DFT results

[GGA-PBEsol] CdZn2Se2Te (Cmc21, no. 36): ΔH_f = -0.54 eV per atom
[HSE06 hybrid DFT] CaMn3Cl8 (R-3m): maximum absolute local magnetic moment on Mn (atomic-sphere integration) = 4.51 Bohr magnetons
[GGA-PBEsol] La2Ag2SiAl (P3m1, no. 156): mean atomic volume = 23.6 Å3/atom
[r2SCAN meta-GGA] K2NiF4-type Sr2FeO4(110) surface, top layer half a plane of O, then Sr2FeO2: O surface-atom displacement along the outward normal, referenced to the slab center = -0.23 Å
[r2SCAN with HSE06 band edges] Ba2ZnTeO6 (R-3m, no. 166), point defect V_Ba, 6c site at fractional coordinates (0, 0, 0.28), growth optimized for forming this defect (remark: The perfect crystal gains by a distortion that a defect or a carrier set off in another calculation, so it is probably unstable at 0 K, and these numbers are for the undistorted form): midgap formation energy = 1.63 eV
[r2SCAN+U] Ag4MnCl7 (P1, no. 1): partial DOS of Ag 4d states at E_F per eV and Ag atom = 0.62, partial DOS of Mn 3d states at E_F per eV and Mn atom = 0.23, partial DOS of Cl 3p states at E_F per eV and Cl atom = 0.46
[r2SCAN+rVV10] Ag2GaGeTe4 (I-4, no. 82): theoretical band gap including spin-orbit coupling = 0.00 eV
[r2SCAN meta-GGA] Sc4Hf2Al3N3 (C2/c): (ρλ)_max (worst transport axis) = 60.9 ×10⁻¹⁶ Ω m²
[vdW-DF-cx] Mg2HgZnS4 (I-42m) (remark: doubtful: it includes the strain energy of another functional's geometry): ΔH_f = -1.18 eV per atom
[r2SCAN meta-GGA] Pd3Ge (Immm, no. 71): (ρλ)_max (worst transport axis) = 10.8 ×10⁻¹⁶ Ω m²
[HSE06 hybrid DFT] YScO3 (Ia-3, no. 206), random alloy: theoretical band gap including spin-orbit coupling = 5.82 eV, theoretical minimum vertical gap between the valence and conduction bands = 5.87 eV; vs experiment: YScO3 (amorphous): band gap 6.0 eV (film)
[r2SCAN meta-GGA] Pd4Ag3Au (I4/mmm, no. 139): plasma frequency ω_p = 6.16 eV, RMS Fermi velocity = 7.78 ×10⁵ m/s, ρλ = 11.2 ×10⁻¹⁶ Ω m², minimum plasma frequency = 6.11 eV, Drude plasma energy (maximum over directions) = 6.26 eV, resistivity–mean free path product along the best axis = 10.9 ×10⁻¹⁶ Ω m²
[r2SCAN meta-GGA] LaBi2O4I (P4/mmm, no. 123): ΔH_f = -2.05 eV per atom
[PET-OMAD-S+D3(BJ) (machine-learned potential)] AlGa3S4Cl4 (Cm): ΔH_f = -1.08 eV per atom
[r2SCAN+SOC] Pb3As2Te6 (R-3m, no. 166): magnitude of the valence-band spin splitting = 0.00 meV, coefficient α of the SOC-induced valence-band spin splitting = 0.00 eV Å, spin-orbit-induced spin splitting in the conduction band = 0.00 meV, conduction-band spin-splitting coefficient α = 0.00 eV Å
[rev-vdW-DF2] rock-salt PdH: ΔH_f = -0.05 eV per atom